Simulation summary

the Ba₂La₂ZnW₂O₁₂ (0001) surface (R-3, rhombohedral) (Ba-terminated, with 3 O beneath) was studied in r2SCAN meta-GGA, where its half the trace of the surface stress tensor (tensile positive) equals -0.1 N/m.
the LiMn₂O₄ (1 1 0) surface (C2/m, monoclinic) (terminated by half a plane of Mn, with Li beneath) was studied in r2SCAN+U, where its half the trace of the surface stress tensor (tensile positive) equals 0.9 N/m.
the VB₃ (10-11) surface (R-3m, rhombohedral) (B-terminated, with B and B beneath) was studied in r2SCAN meta-GGA, where its half the trace of the surface stress tensor (tensile positive) equals 3.5 N/m.
the NaAlGe (1 0 0) surface (P4/nmm, tetragonal) (terminated by half a plane of NaAlGe, with NaAlGe beneath) was studied in r2SCAN meta-GGA, where its half the trace of the surface stress tensor (tensile positive) equals 0.3 N/m.